Computed values

We ran MACE-MPA-0 (machine-learned potential) on TaTiW2 (space group P4/mmm) and found that its unit cell volume is 66.33 Å³ and its number of formula units Z is 1.